{"formula": "1L-MoSe2/1L-WS2", "xc": "r²SCAN+rVV10 with HSE06 band edges", "electron barrier from the lower sheet into the upper [eV]": -0.026}
{"formula": "1L-PtS2/1L-W0.5Mo0.5Te2", "xc": "r²SCAN+rVV10 with HSE06 band edges", "electron barrier from the lower sheet into the upper [eV]": -0.535}
{"formula": "1L-SiH/1L-GeS", "xc": "r²SCAN+rVV10 with HSE06 band edges", "electron barrier from the lower sheet into the upper [eV]": 0.457}
{"formula": "1L-Cu2WS4/1L-BiClTe", "xc": "r²SCAN+rVV10 with HSE06 band edges", "electron barrier from the lower sheet into the upper [eV]": 0.579}